DFT results

According to r2SCAN, trigonal AlGaAu2O4 (P-3m1, No. 164) has a density of 9.95 g/cm³, an energy above competing phases of 16 meV/atom and a cohesive energy of 4.78 eV/atom.